A nitrogen substitutional on selenium in silver zinc gallium selenide AgZn2GaSe4 (space group I-42m) was studied in r²SCAN with HSE06 band edges (remark: further charges may be stable), where its transition level above valence band (0/-1) equals 0.25 eV and its transition level below conduction band (0/-1) equals 1.58 eV.
Within OFR2, Ga substituting for Ge (site 7 of 9) in Sn2Ge9Si (space group P3m1) (1 in 36) (remark: doubtful: it includes the strain energy of another functional's geometry) is found to have a substitution energy of -0.04 eV.
Y on Hf's site next to interstitial H in HfO2 (space group Pca21) was studied in PBE0, where its binding energy (positive if they attract) (Y_Hf(0) + H_i(+1) → Y_Hf–H_i(+1)) equals 0.13 eV, its binding energy (positive if they attract) (Y_Hf(-1) + H_i(+1) → Y_Hf–H_i(0)) equals 0.27 eV and its binding energy (positive if they attract) (Y_Hf(-1) + H_i(-1) → Y_Hf–H_i(-2)) equals 0.23 eV.
Y3Zr2TaN6 (space group C2/m) was studied in DFT (r2SCAN), where its bulk modulus equals 227 GPa.
KBiSe2 (space group R3m) was studied in MACE-MPA-0+D3(BJ) (machine-learned potential), where its lowest optical phonon at the zone centre (negative if imaginary) equals 71.04 cm⁻¹.
Within DFT (r2SCAN), Al on Zn's site next to interstitial H in InGaZnO4 (space group P2/m) (an ordered alloy) is found to have a binding energy (positive if they attract) (Al_Zn(+1) + H_i(+1) → Al_Zn–H_i(+2)) of -0.54 eV.
Y8CTe3S3 (space group R-3m) was studied in hybrid DFT (HSE06), where its computed band gap with spin-orbit coupling equals 0.00 eV.
Within hybrid DFT (HSE06), the cesium erbium manganese bromide CsErMnBr6 (space group P312) (remark: 4f moments left out) is found to have a sizes of the largest moments within atomic spheres (Mn) of 4.57 μB.
the Rh-Zn-In compound Rh2ZnIn (space group P4/mmm) was studied in DFT (r2SCAN), where its mean interband ε2 from 800 to 2500 nm equals 17.
Within DFT (r2SCAN), the bismuth copper sulfide Bi4Cu4S9 (space group Pnma) is found to have a hole mass (along b) of 0.31 m_e, a hole mass (along a) of 5.5 m_e and a hole mass (along c) of 29 m_e.
Within r²SCAN+rVV10, orthorhombic Ag3Sn (100) on a tetragonal AgTcO4 (101) substrate (remark: this method failed a lab check: work of separation) is found to have a work of separation of 0.98 J/m².
Within DFT (PBEsol), MnCo5Al4 (space group P4/mmm) is found to have a resistivity at 300 K (a) of 10 μΩ cm and a resistivity at 300 K (c) of 20 μΩ cm.
K3NiPd3O8 (space group C2/m) was studied in r²SCAN+U, where its largest spin moment within a sphere equals 1.68 μB.
Within DFT (r2SCAN), B20 PtAl (space group P213) ((111) in-plane biaxial strain of -1.6%) is found to have a lattice constant a of 4.853 Å, a density of 12.92 g/cm³, a mean distance to the nearest neighbour of 2.577 Å, a shortest distance from Al to its first shell of neighbours of 2.574 Å, a longest distance from Al to its first shell of neighbours of 2.660 Å and a strain normal to the (111) plane of 1.593 %. In the lab, unstrained PtAl (cubic, P213) shows a = 4.85 Å. In the lab, unstrained PtAl (P213) shows a density of 12.8 g/cm³ (X-ray).
tetragonal HfO2 (101) on a rhombohedral KErS2 (0001) substrate was studied in r²SCAN+rVV10, where its work of separation equals 0.260 J/m², its shortest distance across equals 2.77 Å and its interface dipole equals 0.615 eV.
Within r²SCAN+rVV10, hexagonal RhTe (10-11) on an orthorhombic ZnCl2 (010) substrate (remark: this method failed a lab check: work of separation) is found to have a work of separation of 0.869 J/m².